Simulation summary

| crystal | symmetry | functional | remark | net moment [μB/formula unit] |
|---|---|---|---|---|
| samarium lead oxide (Sm<sub>2</sub>PbO) | P4/nmm | r2SCAN | 4f moments left out | 0.00 |